Simulation summary

[rev-vdW-DF2] cubic (SF6)7(PF6) in #229 (remark: the magnetic order is undecided): magnetic moment = 1.00 μB/formula unit
[DFT-r2SCAN] Mn3N4 in Pnma: net magnetic moment per formula unit = 0.00 μB
[DFT-r2SCAN] Li2ZnO2 in F-43m: magnetic moment = 0.00 μB per formula unit
[DFT-PBE] AlB2-type NbB2 in #191: total spin moment = 0.00 μB per formula unit
[DFT-r2SCAN] hexagonal Fe6SiSb3 in #176: magnetic moment per formula unit = 15.53 μB
[PBE0] tetragonal TaBO4 in #88: total magnetic moment = 0.00 μB per formula unit
[DFT-PBEsol] L12 Zr3Al: total magnetic moment per formula unit = 0.00 μB
[DFT-r2SCAN] Ca3Ga2V3O12 in Ia-3d (remark: the magnetic order is undecided): net magnetic moment per formula unit = 3.0 μB